Computed values

Crystal & Space group & System & Method & Remark & Result \\
\hline
LaAgSb2 & P4/nmm & - & r2SCAN+rVV10 & - & ε′(633 nm) 7.1; optical dielectric constant (imaginary part, 633 nm) 14 \\
Ir3Co4 & I4/mmm & - & r²SCAN & - & mean atomic volume 12 Å3/atom \\
MoO2Te & P-1 & at 300 kelvin & r2SCAN+U & metallic, and in good metals electrons carry most of the heat; the lattice part leaves out scattering by electrons, so may be too high & κph ∥ a 7.6 W m⁻¹ K⁻¹; lattice thermal conductivity κl in the b direction 7.8 W m⁻¹ K⁻¹; lattice thermal conductivity along [001] 5.9 W m⁻¹ K⁻¹ \\
Al4BAs3Sb2 & R3m & - & PBEsol & without LO-TO splitting & maximum zone-center phonon frequency (no LO-TO splitting) 601 1/cm \\
Ag3CuS2 & P1 & - & r²SCAN & - & average electron effective mass 0.33 m_e \\
VW4Si3 & I4/mcm & (101) surface, 10.7 Å film & r²SCAN & - & average nearest-neighbour interatomic distance 2.507 Å; slab thickness d between the centres of the outermost atoms 9.404 Å; smallest interatomic separation 2.441 Å \\
Cs2HfF6 & P-3m1 & interstitial F & HSE06 & further charges may be stable & charge-state transition level (+1/0) referenced to the VBM 0.95 eV; charge-state transition level (+1/0) under the CBM 8.63 eV; charge-state transition level (0/-1) referenced to the VBM 2.87 eV; charge-state transition level (0/-1) under the CBM 6.71 eV \\
Fe7Pt & Im-3m & - & LDA & - & calculated band gap Eg 0.0 eV \\
CaIr6In6 & Immm & - & r²SCAN & - & Drude plasma energy ħΩ_p 3.79 eV; root-mean-square Fermi velocity 3.68 ×10⁵ m/s; ρ0 × λ 14.9 ×10⁻¹⁶ Ω m²; ωp,min 2.38 eV; maximum plasma frequency 5.60 eV; product of bulk resistivity and mean free path (ρ0λ) along the optimal axis 8.33 ×10⁻¹⁶ Ω m² \\
Ba2HfVS6 & Fm-3m & - & r2SCAN with spin–orbit coupling & - & Hf orbital moment for magnetization along the a axis -0.003 μB; V orbital moment for magnetization along the a axis -0.040 μB \\
LiBaLuS3 & Cmcm & - & r²SCAN & - & energy above the hull (EAH) 0.0 meV per atom; cohesive energy (E_coh) 5.03 eV per atom; mass density 5.02 g/cm^3 \\
MgAl2SbAsSe4 & P3m1 & - & vdW-DF3-opt2 & - & mass density 4.35 g/cm^3; energy relative to competing phases 122 meV per atom \\
Ce2USe5 & Pnma & - & r2SCAN+rVV10 & - & m*_DOS (electrons) 0.72 m_e; effective density of states in the conduction band at room temperature 1.5e+19 per cm³; energy distance to the next-lowest conduction band with the same spin orientation 0.05 eV; exchange splitting between the conduction band minima of the two spin channels 0.56 eV; hole eff. mass 4.1 m_e; valence-band density-of-states effective mass 2.7 m_e \\
NiAlCr4S8 & F-43m & - & r2SCAN and HSE06 & - & low-frequency dielectric constant 11 \\
ScNbO4 & F-43m & - & SevenNet-0+D3(BJ) (machine-learned potential) & - & lowest q = 0 optical phonon frequency ν_opt (minus sign if imaginary) -67.71 1/cm \\
NiCr2O7 & Cmcm & - & r2SCAN+U & the magnetic order is undecided & net magnetization 0.2 μ_B/atom \\
Re3P4 & C2/m & - & r²SCAN & - & absorption cross section per particle volume (C_abs/V) for a small sphere immersed in water, 400 to 700 nm 9.1 μm²/μm³; absorption cross section per particle volume (C_abs/V) for a small sphere immersed in water, 700 to 1350 nm 4.9 μm²/μm³ \\
GaSnSe3 & P-31m & +1.5% biaxial strain in the (0001) plane, other dimensions held & r2SCAN+D3(BJ) & - & lowest q = 0 optical phonon frequency ν_opt (minus sign if imaginary) 40.74 1/cm \\
Cu4TiGeSe6 & Cm & - & PBEsol & doubtful: it relaxed to a cell whose proportions differ from the given one's by over 8% & mean atomic volume 21 Å3/atom \\
Zr4BS3 & Cmmm & - & r²SCAN & - & ε′(633 nm) -1.9; optical dielectric constant (imaginary part, 633 nm) 15 \\
InGaF4 & C2/c & hole transport & r2SCAN with spin–orbit coupling & - & S at carrier concentration 1e+18 cm⁻³ and T = 600 K 639 uV/K; S at carrier concentration 1e+19 cm⁻³ and T = 600 K 441 uV/K; S at carrier concentration 1e+20 cm⁻³ and T = 600 K 246 uV/K; S at carrier concentration 1e+21 cm⁻³ and T = 600 K 71 uV/K \\
BaRuSn3 & I4mm & - & r²SCAN & - & reflectance (λ = 450 nm) 42 %; reflectance (λ = 550 nm) 48 %; reflectance (λ = 633 nm) 51 %; reflectance (λ = 650 nm) 53 % \\
Ti2Pt2AlSb & I-42d & - & r²SCAN & - & maximum longitudinal piezoelectric stress coefficient 0.27 C m⁻²; piezoelectric coefficient d33 maximized over crystal orientation 1.7 pC/N; largest piezoelectric shear constant d 3.5 pC/N; hydrostatic d coefficient magnitude 0.0 pC/N; max. longitudinal piezo voltage constant g 8.3 mV m/N; (k_t²)_max 0.1 % \\
ScZr2 & Cmcm & - & r²SCAN & - & average on-site force constant of Sc 84 N/m; average on-site force constant of Zr 102 N/m \\
anti-K2NiF4-type Ca4P2O(001)/sillenite-type Bi12SiO20(100) & - & - & r2SCAN+rVV10 & - & interfacial work of separation 1.32 J m⁻²; minimum atom–atom distance between film and substrate 2.12 Å; interfacial dipole energy -0.84 eV \\
NiPtO3 & C2/m & - & r2SCAN+U & - & formation energy -0.8 eV per atom \\
Ca2PI & R3m & - & PET-OMAD-S (machine-learned potential) & - & formation energy -1.5 eV per atom \\
CaPd6Sn & P-6m2 & - & r²SCAN & - & imaginary part of the interband dielectric function at 0.5 eV 95; imaginary part of the interband dielectric function at 0.75 eV 53; imaginary part of the interband dielectric function at 1 eV 36; imaginary part of the interband dielectric function at 1.25 eV 32; imaginary part of the interband dielectric function at 1.5 eV 29; imaginary part of the interband dielectric function at 2 eV 17 \\
C2/m TiO(20-1) on R-3m CuRhO2(01-12) & - & - & r2SCAN+rVV10 with HSE06 band edges & this method failed a lab check: a barrier's change between two metals on one substrate & electron injection barrier 1.20 eV; hole injection barrier 1.09 eV \\
La2ScRhPd2Sn3 & Amm2 & - & r²SCAN & - & size of the Pd NMR quadrupolar coupling CQ 270 MHz; highest ν_NQR(Pd) 80.8 MHz \\
KMgBi & P4/nmm & electron carriers & r2SCAN with spin–orbit coupling & The undoped crystal's own electrons and holes change the coefficient by 10 μV/K or more up to 10¹⁸ per cm³ at 900 K, and the second set's often at heavier doping and lower temperature too. Those values hang on the gap, and on giving electrons and holes the same relaxation time. r2SCAN usually makes a gap too narrow. HSE06 gives these bands a gap of 0.46 eV & S at carrier concentration 1e+18 cm⁻³ and T = 900 K -239 uV/K; S at carrier concentration 1e+19 cm⁻³ and T = 900 K -162 uV/K; S at carrier concentration 1e+20 cm⁻³ and T = 900 K -92 uV/K \\
Mg5Co6Al & Immm & - & PBEsol & - & formation energy 0.1 eV per atom \\